First-principles data

Cr(110) on Ta3N5(011) (pseudobrookite structure)
functional: r²SCAN+rVV10 with HSE06 band edges
n-type barrier height: 0.17 eV

Ge2In2O7/GaN
functional: r²SCAN with hybrid band edges
remark: a learned potential made the glass; this method failed a lab check: barrier for electrons
conduction band discontinuity (Ge2In2O7 minus GaN): -0.567 eV

MoSi2(001)/Si(110) interface with Al substituted for Si, 1.59 x 10^14 cm^-2
functional: HSE
remark: an idealized interface; the same calculation in r2SCAN failed its lab check
n-type SBH: 0.68 eV
valence-band Schottky barrier: 0.47 eV

N-terminated diamond (001)–HfNi2Ga interface
functional: r²SCAN with HSE06 band edges
remark: this method failed its lab check
n-type barrier height: 4.03 eV
p-type barrier height: 1.27 eV

Ag/GaAs junction with both sides (110)-oriented
functional: HSE
remark: an idealized interface; the same calculation in r2SCAN failed its lab check on Si and Ge
n-type SBH: 0.81 eV
valence-band Schottky barrier: 0.54 eV

amorphous Si1O0.8N0.8 on In2AsP
functional: r²SCAN with hybrid band edges
remark: a learned potential made the glass; this method failed its lab check
conduction band discontinuity (Si1O0.8N0.8 minus In2AsP): 3.92 eV
valence band discontinuity (barrier for holes from In2AsP into Si1O0.8N0.8): 1.765 eV

tetragonal RuO2 (110) on cubic SrO (100)
functional: r²SCAN+rVV10 with HSE06 band edges
remark: this method failed a lab check: a barrier's change between two metals on one substrate
n-type barrier height: 3.56 eV
p-type barrier height: 1.22 eV

hexagonal VB2 (10-12) on cubic ScNiBi (110)
functional: r²SCAN+rVV10 with HSE06 band edges
remark: this method failed a lab check: a barrier's change between two metals on one substrate
n-type barrier height: 0.33 eV
p-type barrier height: -0.12 eV

Au (111) bonded to scheelite-type PbWO4 (001)
functional: r²SCAN+rVV10 with HSE06 band edges
n-type barrier height: 1.76 eV

hexagonal NbB2 (0001) on orthorhombic BaTiO3 (010)
functional: r²SCAN+rVV10 with HSE06 band edges
remark: this method failed a lab check: a barrier's change between two metals on one substrate
n-type barrier height: 0.16 eV
p-type barrier height: 3.36 eV

GaN (0001)–VNi2 interface
functional: r²SCAN with HSE06 band edges
remark: this method failed its lab check
n-type barrier height: 0.76 eV
p-type barrier height: 2.39 eV

cubic NdTe (100) on orthorhombic LaBO3 (101)
functional: r²SCAN+rVV10 with HSE06 band edges
remark: this method failed a lab check: a barrier's change between two metals on one substrate; 4f levels left out
n-type barrier height: 1.45 eV
p-type barrier height: 5.29 eV

Ge (111)–V3Ge interface
functional: r²SCAN with HSE06 band edges
n-type barrier height: 0.582 eV
p-type barrier height: 0.0702 eV

Pd on In2AsP(110)
functional: r²SCAN with HSE06 band edges
remark: this method failed a lab check: a barrier's change between two contacts on one III–V crystal; this method failed a lab check: a barrier's change between two nitrides or other such compounds on Si or Ge
n-type barrier height: -0.0450 eV
p-type barrier height: 0.796 eV

hexagonal Dy (0001) on cubic GaAs (110), lattice match 2
functional: r²SCAN+rVV10 with HSE06 band edges
remark: this method failed a lab check: a barrier's change between two metals on one substrate; 4f levels left out
n-type barrier height: 0.558 eV
p-type barrier height: 0.748 eV
experiment: Dy on GaAs: Schottky barrier for electrons = 0.85 eV (single crystal, (100) face, n-type, I-V)

CdS (0001)–CoSi interface
functional: r²SCAN with HSE06 band edges
remark: this method failed a lab check: a barrier's change between two contacts on one III–V crystal; this method failed a lab check: a barrier's change between two nitrides or other such compounds on Si or Ge
n-type barrier height: 0.19 eV
p-type barrier height: 1.97 eV

Pd in place of Ti at the interface of TiSi(010) on Si(110), 1.59×10¹⁴ per cm²
functional: r²SCAN
remark: another sort of site lies lower; a nearly equal site gives another shift; an idealized interface; this method failed its lab check
n-type SBH: 0.28 eV
valence-band Schottky barrier: 0.50 eV

P63/mmc La(0001) on P-3m1 Cs2PtC2(10-10)
functional: r²SCAN+rVV10 with HSE06 band edges
remark: this method failed a lab check: a barrier's change between two metals on one substrate
n-type barrier height: 1.04 eV
p-type barrier height: 0.48 eV

monolayer PdSe2/VSe2 interface
functional: r²SCAN+rVV10 with HSE06 band edges
remark: this method failed a lab check: a barrier's change between two contacts, against spectra
n-type barrier height: 1.45 eV
p-type barrier height: 0.791 eV

F as an interstitial at the interface of C54-TiSi2(010) on Si(001), 1.35×10¹⁴ per cm²
functional: HSE
remark: another sort of site lies lower; an idealized interface; the same calculation in r2SCAN failed its lab check
n-type SBH: 0.28 eV
valence-band Schottky barrier: 0.87 eV

ZnTe (110)–WB2 interface
functional: r²SCAN with HSE06 band edges
remark: this method failed its lab check
n-type barrier height: 1.14 eV
p-type barrier height: 0.82 eV

hexagonal Ti2AlN (10-10) on rhombohedral MgCN2 (01-12)
functional: r²SCAN+rVV10 with HSE06 band edges
remark: this method failed a lab check: a barrier's change between two metals on one substrate
n-type barrier height: 1.75 eV
p-type barrier height: 3.28 eV

Pm-3m HoHg(111) on Fm-3m Li2O(111)
functional: r²SCAN+rVV10 with HSE06 band edges
remark: this method failed a lab check: a barrier's change between two metals on one substrate; 4f levels left out
n-type barrier height: 1.92 eV
p-type barrier height: 4.75 eV

orthorhombic PtGe (011) on orthorhombic CaH2 (001)
functional: r²SCAN+rVV10 with HSE06 band edges
remark: this method failed a lab check: a barrier's change between two metals on one substrate
n-type barrier height: 1.43 eV
p-type barrier height: 2.70 eV

InP (001)–La interface
functional: r²SCAN with HSE06 band edges
remark: this method failed a lab check: a barrier's change between two contacts on one III–V crystal; this method failed a lab check: a barrier's change between two nitrides or other such compounds on Si or Ge
n-type barrier height: -0.333 eV
p-type barrier height: 1.67 eV

Pt (001) bonded to orthorhombic perovskite-type LaInO3 (100)
functional: r²SCAN+rVV10 with HSE06 band edges
n-type barrier height: 2.02 eV

P-6m2 MoP(10-10) on Fm-3m Na2O(111)
functional: r²SCAN+rVV10 with HSE06 band edges
remark: this method failed a lab check: a barrier's change between two metals on one substrate
n-type barrier height: 2.74 eV
p-type barrier height: 0.852 eV

Si (001)–ScSi interface, with interfacial Te
functional: r²SCAN with HSE06 band edges
remark: this method failed its lab check
n-type barrier height: 0.27 eV
p-type barrier height: 0.85 eV

Si (001)–Sc3Si5 interface, with interfacial W
functional: r²SCAN with HSE06 band edges
remark: this method failed its lab check
n-type barrier height: 0.03 eV
p-type barrier height: 1.09 eV

Ge (111)–ZrZn2 interface
functional: r²SCAN with HSE06 band edges
remark: this method failed its lab check
n-type barrier height: 0.40 eV
p-type barrier height: 0.25 eV

trigonal Sc2C (0001) on rhombohedral Ga2O3 (0001)
functional: r²SCAN+rVV10 with HSE06 band edges
remark: this method failed a lab check: a barrier's change between two metals on one substrate
n-type barrier height: -0.71 eV
p-type barrier height: 5.34 eV

Mo (110) bonded to TiO2 (001) (anatase type)
functional: r²SCAN+rVV10 with HSE06 band edges
n-type barrier height: 0.10 eV